Simulation summary

At the HSE06 level, CuCdBr4 in P21/c shows a max. abs. magnetic moment per Cu atom (within atomic spheres) of 0.58 Bohr magnetons.

At the HSE06 level, cubic FeCu₆O₈ in Fm3̄m, No. 225 shows a max. abs. magnetic moment per Fe atom (within atomic spheres) of 4.14 Bohr magnetons, a max. abs. magnetic moment per Cu atom (within atomic spheres) of 0.69 Bohr magnetons and a max. abs. magnetic moment per O atom (within atomic spheres) of 0.15 Bohr magnetons.

According to HSE06, TiTaO4 in Pc has a max. abs. magnetic moment per Ti atom (within atomic spheres) of 0.70 Bohr magnetons.

According to HSE06, LiVO(PO4) in P-1 has a max. abs. magnetic moment per V atom (within atomic spheres) of 0.73 Bohr magnetons.